{"formula": "SiGe", "sg": "P-3m1, trigonal", "xc": "GGA-PBE", "conventional cell volume (4 atoms) [Å³]": 87.75}
{"formula": "Cd3SSe2", "sg": "P-3m1, trigonal", "xc": "GGA-PBE", "conventional cell volume (Z = 1) [Å³]": 135.1}
{"formula": "Ga2AlTe4", "sg": "P1, triclinic", "xc": "GGA-PBEsol", "conventional cell volume (Z = 2) [Å³]": 430.6}
{"formula": "Ta2VB4", "sg": "Immm", "xc": "PET-OMAD-S (machine-learned potential)", "conventional cell volume [Å³]": 136.0, "number of formula units Z": 2}
{"formula": "TaNi2Si2", "sg": "Fmmm, orthorhombic", "xc": "HSE", "conventional cell volume (20 atoms) [Å³]": 252.0, "volume per atom [Å³]": 12.60}
{"formula": "HfTi3AlN3", "sg": "P-3m1, trigonal", "xc": "GGA-PBE", "conventional cell volume (16 atoms) [Å³]": 192.8, "volume per atom [Å³]": 12.05}
{"formula": "FrCsAg2Te2", "sg": "P-3m1, trigonal", "xc": "r²SCAN", "conventional cell volume (Z = 1) [Å³]": 231.0, "volume per atom [Å³]": 38.50}
{"formula": "HoTiFe11", "sg": "Imm2", "xc": "GGA-PBE", "conventional cell volume (Z = 2) [Å³]": 336.4, "volume per atom [Å³]": 12.94}